First-principles data

Compound, Space group, System, Functional, Remark, Calculated bandgap energy [eV], experimental value
rhombohedral InAl4N3As2, R3m, -, DFT-LDA, -, 0.00, -
tetragonal Cs2GeBr2Cl4, I4/mmm, -, r2SCAN+rVV10, -, 1.79, -
orthorhombic Ba2Tl2O5, Ima2, -, B1WC, -, 0.00, -
monoclinic Ca2Ti2SnO8, C2/m, -, HSE06 hybrid DFT, -, 4.75, -
orthorhombic Tl2PdI2Cl2, Pmm2, -, HSE06 hybrid DFT, -, 1.54, -
Ti4NbCo, P4/mmm, -, HSE06 hybrid DFT, -, 0.00, -
Cu2FeSiS4, Pmn21, spins up-down-up-down, DFT (PBEsol), -, 0.00, -
RbKAgSb, P-6m2, -, TASK, -, 0.55, -
monoclinic GaNbO4, C2/m, -, optB88-vdW, -, 3.57, -
orthorhombic CsRbNiO2, Cmcm, -, HSE06 hybrid DFT, -, 3.87, -
tetragonal ordered Mg0.5Cd0.5S, I4_1/amd, -, GAM, -, 1.42, -
Cs3Er2YS6, C2/m, -, HSE06 hybrid DFT, 4f levels left out, 3.02, -
Zn0.743Pb0.257Te, F-43m, random mixed crystal, HSE06 hybrid DFT, "The cell didn't keep the structure that is given, since its atoms moved up to 1.6 Å from their sites and it was strained by 7%, so its values are those of a distorted form", 1.56, -
tetragonal K2SnBrI3, I4mm, -, HSE06 hybrid DFT, -, 1.32, -
tetragonal BaPd2S3, P4_12_12, -, HSE06 hybrid DFT, -, 1.79, -
trigonal BeZn2Se2Te, P3m1, -, r2SCAN0, -, 2.66, -
tetragonal PtS, P4_2/mmc, "+1.5% biaxial strain in the (001) plane, other dimensions held", DFT (PBEsol), -, 0.44, unstrained PtS (P42/mmc): optical gap = 0.8 eV (298 K)
γ-CsPbI3, Pnma, -0.75% biaxial strain in the (001) plane, M06-SX, -, 3.50, -
monoclinic ordered MgSb1.5As0.5, C2, -, HSE12s, -, 1.32, -
La3Fe7B2, R-3m, -, r2SCAN meta-GGA, -, 0.00, -
tetragonal Cr4IrRh3, I4/mmm, -, DFT-LDA, -, 0.00, -
hexagonal Au3Al, P-6m2, -, HISS, -, 0.00, -
tetragonal Ba2Pd3SnSb4, P-4m2, -, HSE06 hybrid DFT, -, 0.00, -
orthorhombic ZrTe5, Cmcm, -, HSE06 hybrid DFT, -, 0.00, "band gap = 0.01 eV (single crystal, approximate, chemical vapour transport grown, resistivity peak at 145 K)"
monoclinic Sr19In2Sn19O40, C2, -, HSE06+D3, -, 0.67, -
hexagonal YbPtP, P-6m2, -, r2SCAN meta-GGA, -, 0.00, -
monoclinic BaZnMoF7, P2_1/c, -, r2SCAN+U, -, 4.48, -
orthorhombic Rb2LaCl5, Pnma, -, HSE06 hybrid DFT, -, 6.40, -
orthorhombic BaCuGe, Pnma, -, r2SCAN meta-GGA, -, 0.00, -
hexagonal YbMgSn, P-62m, -, HSE06 hybrid DFT, -, 0.11, -
trigonal ordered Mg0.25Zn0.75Te0.25S0.75, P3m1, -, HSE06 hybrid DFT, -, 1.50, -
monoclinic K3BiPu2Te6, C2/m, -, HSE06 hybrid DFT, -, 2.09, -